Computed values

Calculations on a self-trapped hole in InGaO3 (R-3) with DFT-r2SCAN yield an energy gain upon self-trapping of 0.46 eV, a level position above the VBM of 1.62 eV and a structural distortion energy ΔE_dist of 1.16 eV.
With DFT-r2SCAN, we obtain for a self-localized hole in y-Y2Si2O7 an energy gain upon self-trapping of 1.05 eV, a level position above the VBM of 2.53 eV, a structural distortion energy ΔE_dist of 1.48 eV and a hopping barrier of 0.15 eV.
With DFT-r2SCAN, we obtain for a self-trapped electron polaron in ordered Mg0.5Cd0.5SiAs2 (I-4, no. 82) (remark: no self-trapped carrier was found) an energy gain upon self-trapping of 0.00 eV.
Calculations on a self-trapped hole in AgIn3P2Te2 (P-4m2) with r²SCAN+rVV10 (remark: no self-trapped carrier was found) yield an energy gain upon self-trapping of 0.00 eV.